When La₄SbS₃ [Pmmm] is calculated with r²SCAN+rVV10, the Drude plasma frequency is 4.17 eV, the root mean square (RMS) electron velocity on the Fermi surface is 6.10 ×10⁵ m/s, the product of electrical resistivity ρ and carrier mean free path λ is 17.7 ×10⁻¹⁶ Ω m², the minimum plasma energy ħω_p is 3.29 eV, the maximum plasma energy ħω_p is 4.80 eV and the ρ_0λ along the best axis is 13.9 ×10⁻¹⁶ Ω m².

We ran r²SCAN+rVV10 on LiCd₂AlTe₄ [I-4] and found that its enthalpy of formation is -0.67 eV atom⁻¹.